{"formula": "Bi2Cl7Fr", "sg": "Cmmm, no. 65", "xc": "r2SCAN+rVV10", "avg. Bader vol. (Fr) [Å^3]": 43.4, "avg. Bader vol. (Bi) [Å^3]": 19.5, "avg. Bader vol. (Cl) [Å^3]": 31.9}
{"formula": "SrPtGe2", "sg": "R-3m", "xc": "r2SCAN meta-GGA", "avg. Bader vol. (Sr) [Å^3]": 19.3, "avg. Bader vol. (Pt) [Å^3]": 25.2, "avg. Bader vol. (Ge) [Å^3]": 21.4}
{"formula": "LaInO3", "sg": "Imma", "xc": "r2SCAN meta-GGA", "avg. Bader vol. (La) [Å^3]": 18.9, "avg. Bader vol. (In) [Å^3]": 11.2, "avg. Bader vol. (O) [Å^3]": 13.5}
{"formula": "V3Rh", "sg": "Pm-3n", "xc": "r2SCAN meta-GGA", "avg. Bader vol. (V) [Å^3]": 11.0, "avg. Bader vol. (Rh) [Å^3]": 20.5}